compound	symmetry	case	functional	remark	result
Zn4B6O12Se	I-43m	at 300 K	r2SCAN	-	isotopically pure lattice thermal conductivity 20 W/(m K); isochoric heat capacity 2.44 MJ/(m³ K); heat capacity weighted anharmonic linewidth percent of frequency 0.91; cubic forces at classical thermal displacements percent of harmonic 12
KGe3As3	Pnma	-	the study of doping limits (r2SCAN+rVV10, against HSE06's band edges)	-	n-type doping limit below the conduction-band bottom 0.30 eV; p-type doping limit above the valence-band top 0.22 eV
BaRh2Ge2	I4/mmm	-	r2SCAN + spin-orbit coupling	The undoped crystal's own electrons and holes change the coefficient by 10 μV/K or more up to 10²¹ per cm³ at 300 K, up to 10²¹ at 600 K and up to 10²¹ at 900 K, and the second set's often at heavier doping and lower temperature too. Those values, of which some even have their sign reversed, hang on the overlap, and on giving electrons and holes the same relaxation time. HSE06 gives these bands no gap	undoped Seebeck coefficient (a, 300 K) -6 μV/K; undoped Seebeck coefficient (a, 600 K) -12 μV/K; undoped Seebeck coefficient (a, 900 K) -17 μV/K; undoped Seebeck coefficient (c, 300 K) 3 μV/K; undoped Seebeck coefficient (c, 600 K) 6 μV/K; undoped Seebeck coefficient (c, 900 K) 8 μV/K
Y2Rh3Ir	R-3m	-	r2SCAN	-	absorption of a small sphere in water (400 to 700 nm) 12 μm²/μm³; absorption of a small sphere in water (700 to 1350 nm) 2.9 μm²/μm³
WO2F	C2/c	-	r2SCAN+U	without scattering by spins	lattice thermal conductivity along a at 300 K by the Boltzmann equation in r2SCAN+U 11.02 W/(m K); lattice thermal conductivity along b at 300 K by the Boltzmann equation in r2SCAN+U 12.34 W/(m K); lattice thermal conductivity along c at 300 K by the Boltzmann equation in r2SCAN+U 12.75 W/(m K); lattice thermal conductivity in its best direction at 300 K by the Boltzmann equation in r2SCAN+U 12.75 W/(m K); mean lattice thermal conductivity with one isotope of each element at 300 K by the Boltzmann equation in r2SCAN+U 11.81 W/(m K)
CuPSe2	Pbcn	(100)-oriented surface	r2SCAN+rVV10	-	surface energy 0.15 J/m²
Nb4InC2Bi	P-6m2	-	r2SCAN	-	unscreened plasma energy of free electrons 4.25 eV; least unscreened plasma energy over polarisations 2.53 eV; lowest plasmon 17.65 eV; plasmonic quality −ε1/ε2 at 633 nm 0.05; sunlight absorbed by an opaque piece 42 %; daylight through a 10 nm film 23 %
Li4VCl6F	R3m	-	r2SCAN+U	-	net magnetic moment 0.17 μB per atom
Sn6CuAg5	R-3	-	PET-MAD-S 1.6 (machine-learned potential)	-	elastic Debye temperature 143.6 K
delafossite silver aluminate	R-3m	-	r2SCAN	-	mean linear thermal expansion (1000 K) 9.5 ppm/K; mean linear thermal expansion (1300 K) 9.7 ppm/K
K3Ir2O6	R-3	substitutional Ba on the K site, 1 in 12	PBEsol	-	substitution energy -2.32 eV
TaRhAuZn	P4mm	-	r2SCAN	-	width of hyperbolic range 0.00 eV; mean interband ε2 from 800 to 2500 nm 43
CsRbSiTeS2	C2/m	-	r2SCAN+rVV10	-	elastic constant (C46) 0.9 GPa
Ca7Ag2Au2	Imm2	-	r2SCAN	-	absorption of a small sphere in water (400 to 700 nm) 55 μm²/μm³; absorption of a small sphere in water (700 to 1350 nm) 5.0 μm²/μm³
BaCuSeF	P4/nmm	F vacancy defect	r2SCAN with HSE06 band edges	-	transition level above valence band (+1/0) 1.67 eV; transition level below conduction band (+1/0) 0.88 eV
InGa7P2As6	Cm	substitutional Bi on the As site (site 3 of 6), 1 in 12	M06-SX	-	calculated widest gap near the Fermi level 1.020 eV; calculated gap between filled and empty levels 1.020 eV